DFT results

## FSi₃Sr₅ [I4/mcm]
DFT-HSE06 results
calculated gap of one spin: 1.31 eV

## Ag₃F₈Mn [R-3]
DFT-HSE06 results
calculated gap of one spin: 3.69 eV

## Ba₅O₁₅Sr₂Ta₃ [I4]
DFT-HSE06 results
calculated gap of one spin: 5.71 eV

## FrN₄ [P6/mmm]
DFT-HSE06 results
calculated gap of one spin: 7.92 eV

## CaF₈LaNa₂ [Pmmm]
DFT-HSE06 results
calculated gap of one spin: 9.11 eV

## HOU [F-43m]
DFT-HSE06 results
calculated gap of one spin: 5.10 eV

## Pa₂Rb₂Se₆U [C2/m]
DFT-HSE06 results
calculated gap of one spin: 3.31 eV

## La₂Mn₃O₉Sr [P-3m1]
DFT-HSE06 results
calculated gap of one spin: 4.30 eV

## Co₂MnSe₄ [C2/m]
DFT-HSE06 results
calculated gap of one spin: 1.81 eV